According to MACE-MPA-0 (machine-learned potential), MgBeGe2As4 (I-4) has a lowest optical phonon at the zone centre (negative if imaginary) of 81.16 cm⁻¹. According to DFT-r2SCAN, GaZnON (Pca21) has a nearest neighbours (Ga–N) of 1.92 Å, a nearest neighbours (Ga–O) of 1.93 Å and a nearest neighbours (Zn–N) of 1.97 Å. According to rev-vdW-DF2, ZrIr (Pm-3m) has a net magnetic moment of 0.00 μB/atom. At the DFT-r2SCAN level, AuTi4SiN2 (P-6m2) shows a wavelength (dip in reflectance) of 620 nm and a reflectance (dip in reflectance) of 51 %. At the DFT-r2SCAN level, the magnesium scandium chromium selenide Mg2ScCr3Se8 (R-3m) shows an electron density of states mass of 4.2 m_e, an effective density of conduction states at 300 K of 2.2e+20 per cm³, a distance to the next conduction band of its spin of 0.01 eV, a hole mass of 1.3 m_e, a hole density of states mass of 2.1 m_e and an effective density of valence states at 300 K of 7.5e+19 per cm³. At the DFT-r2SCAN level, AcTl3As2O6 (P-3m1) shows a volume of 20.0 Å³/atom. According to r²SCAN with HSE06 band edges, a N dopant on a S site (N_S) in tantalum nickel sulfide Ta2Ni3S8 (Pbam) (Wyckoff position 4g (0.01, 0.85, 0), chemical potential limit giving the lowest defect formation energy) has a formation energy with Fermi level at valence band top (charge +1) of 2.31 eV and a formation energy with Fermi level at valence band top (charge -1) of 3.11 eV. At the r²SCAN+rVV10 level, the cadmium antimonide CdSb2 (I4122) (300 K) shows a median free path (heat carriers) of 44 nm, a median speed (heat carriers) of 1.5 km/s and a median lifetime (heat carriers) of 23 ps. According to DFT-r2SCAN, Li2AgTiF8 (Cmmm) has a volume of 11.7 Å³/atom. At the DFT-PBEsol level, Cu2IrAg intermetallic (Pmmm) (same cell size and shape as Ru2IrAg) shows a phonon-limited resistivity at 300 K of 19.9 μΩ cm. According to DFT-r2SCAN, NdPO4 (P21/c) has a static dielectric constant of 10.8. Experimentally, it has a static permittivity of 10.3 (ceramic, microwave frequency). At the DFT-r2SCAN level, V2Al intermetallic (I4/mmm) shows a density of 5.089 g/cm³, a mean distance to the nearest neighbour of 2.563 Å, a lattice constant a of 3.109 Å, a lattice constant c of 8.700 Å and a mean distance from the V site to its 10 nearest neighbours of 2.667 Å. According to G0W0@HSE06, AlSiCN (Pmn21) has a least direct gap by G0W0 from HSE06 of 5.58 eV and an excess of the least direct gap over the band gap by G0W0 from HSE06 of 0.80 eV. According to DFT-r2SCAN, MgZrAl2 intermetallic (P4/mmm) has an interband ε2 (3 eV) of 15 and an interband ε2 (5 eV) of 11. According to r²SCAN + spin-orbit coupling, mobile holes (h⁺) in ScCuCaTe2Se (Cmcm) (remark: The undoped crystal's own electrons and holes change the coefficient by 10 μV/K or more up to 10¹⁸ per cm³ at 600 K and up to 10¹⁹ at 900 K, and the second set's often at heavier doping and lower temperature too. Those values hang on the gap, and on giving electrons and holes the same relaxation time. r2SCAN usually makes a gap too narrow. HSE06 gives these bands a gap of 0.84 eV) has a highest power factor over relaxation time (with a coefficient of at least 100 microvolt per K, 300 K) of 3.6 ×10¹⁰ W/(m K² s). At the r²SCAN shifted to the HSE06 gap level, the sodium silver selenide NaAgSe (Pnma) shows a refractive index at 589 nm (along a) of 2.68, a refractive index at 589 nm (along b) of 2.63 and a refractive index at 589 nm (along c) of 2.96.